crystal & space group & case & theory & remark & result & measured \\
\hline
CaTlO$_{6}$I & #149 & - & AK13 & - & effective mass of electrons 0.71 mₑ & - \\
Sr2BN2I & P21/m & at 600 K & r²SCAN & - & ω at 50% κ$_{ph}$ accumulation 40 cm^-1; ω at 90% κ$_{ph}$ accumulation 133 cm^-1 & - \\
Sr2Sc2(B2O5)(BO3)2 & P-1 & La on Sr's site, in the growth that favours it most & r2SCAN with HSE06 band edges & further charges may be stable & formation energy E$_{f}$ of the defect with charge +1 for a Fermi level at the top of the valence band -3.45 eV & - \\
RbCaZnF6 & Imma & - & r²SCAN & - & magnitude of the Ca quadrupole coupling constant 4.98 MHz; highest zero-field quadrupole resonance frequency of the Ca nuclei 1.06 MHz; electric field gradient V$_{zz}$ at Zn -8.58 ×10²¹ V/m²; EFG asymmetry parameter η at the Zn site 0.03; magnitude of the Zn quadrupole coupling constant 25.3 MHz; highest zero-field quadrupole resonance frequency of the Zn nuclei 7.59 MHz & - \\
Sr$_{4}$Pt & #64 & - & r2SCAN+rVV10 & - & V/N 45.1 Å³/atom & - \\
P6/mmm SrAg$_{5}$(0001) on top of P4/mmm SrNb$_{4}$O$_{6}$(001) & - & - & r2SCAN+rVV10 & - & work of separation W$_{sep}$ 1.33 J m⁻²; shortest interatomic distance across the interface 2.55 angstrom; Φ(SrAg$_{5}$) − Φ(SrNb$_{4}$O$_{6}$) 0.62 eV & - \\
AgGaP$_{2}$S$_{6}$ & #5 & - & r2SCAN+SOC & - & intrinsic thermopower at 900 K with a scattering rate proportional to the density of states -706 uV/K & - \\
Sr$_{2}$MnRh$_{4}$Sn$_{3}$ & #115 & 119Sn Mössbauer spectrum & r²SCAN & - & mean isomer shift δ with respect to CaSnO$_{3}$ or SnO$_{2}$ 1.71 mm/s & - \\
La$_{3}$ScSb$_{4}$ & #13 & - & r2SCAN+rVV10 & - & Sb 5s-band center vs. E$_{F}$ (occupied states) -8.63 eV; number of electrons in occupied 5p states per Sb atom 3.8; Sb 5p-band center vs. E$_{F}$ (occupied states) -1.83 eV & - \\
CsNiPaTe$_{3}$ & #11 & - & HSE & - & calculated smallest direct gap 0.89 eV & - \\
Ti$_{3}$AlC$_{4}$ & #221 & at 600 K & r²SCAN & - & ω at 50% κ$_{ph}$ accumulation 161 cm^-1; ω at 90% κ$_{ph}$ accumulation 415 cm^-1 & - \\
ilmenite sodium antimonate & - & - & r2SCAN+rVV10 & - & calculated density 5.01 g/cm3; E$_{hull}$ (compound itself excluded from the hull) -75 meV atom⁻¹; cohesive energy 4.33 eV/atom & density 4.8 g/cm³ (powder, commercial grade, about 95% pure) \\
Au4BiSb3 & Pm-3m & - & r²SCAN & - & shear modulus μ 20.5 GPa; Young's modulus E 57.3 GPa; Poisson's coefficient ν 0.39; calculated density 11.9 g/cm3; bulk modulus of elasticity 90.0 GPa; elastic anisotropy index Aᵁ 8.3 & - \\
SrSbAsO$_{6}$ & #149 & neutral H interstitial (H$_\text{i}$), 27-atom cell & mTASK & - & total spin magnetic moment of the cell 1 Bohr magnetons; largest local spin magnetic moment μ$_{spin}$ 0.313 Bohr magnetons & - \\
LaMgCuP$_{2}$ & #156 & - & r²SCAN & - & m$_{n}$* parallel to the (001) plane 0.57 mₑ; electron effective mass along the c axis 0.66 mₑ & - \\
AlB2-type U$_{2}$Ti & - & - & r²SCAN & - & calculated density 16.00 g/cm3; E$_{hull}$ (compound itself excluded from the hull) -99 meV atom⁻¹; cohesive energy 5.30 eV/atom; Fermi-level density of states 1.39 per eV per atom & density 15.22 g/cm³ \\
Ba2NiRh3Sn4 & P-4m2 & - & r²SCAN & - & V/N 23.2 Å³/atom & - \\
lead sulfate & #62 & n-type carriers & HSE06+SOC & - & maximum PF/τ at 300 K 14 ×10¹⁰ W/(m K² s); maximum PF/τ at 600 K 24 ×10¹⁰ W/(m K² s); maximum PF/τ at 900 K 28 ×10¹⁰ W/(m K² s) & - \\
TiNb$_{2}$Ir$_{5}$ & #55 & - & r²SCAN & - & spectral position of the reflectivity minimum 560 nm; minimum reflectance of the dip 57 % & - \\
YTe$_{2}$S & #63 & - & r2SCAN+rVV10 & - & DOS at the Fermi level (SOC included) 0.15 per eV per atom & - \\
La$_{2}$Ni$_{4}$Ge$_{3}$Sb & #115 & - & r²SCAN & - & DOS at the Fermi level (SOC included) 0.59 per eV per atom & - \\
In3GaP4 & P-43m & P vacancy, in the growth that favours it most & r2SCAN with HSE06 band edges & further charges may be stable & formation energy ΔE$_{f}$ with the Fermi level at the center of the bandgap 2.01 eV & - \\
RbHgF$_{2}$Br (010) surface & #11 & 9.7 Å film & HSE & - & surface electron affinity χ 3.34 eV & - \\
tungsten trioxide & #9 & - & r2SCAN+U, of the electrons alone, at long wavelengths & - & refractive index anisotropy (Δn) 0.004; refractive index (RI) 2.079 & WO3 (P21/c): size of the birefringence 0.42 (single crystal, 298 K, maximum birefringence, modified Chaulnes method), refractive index 2.3 \\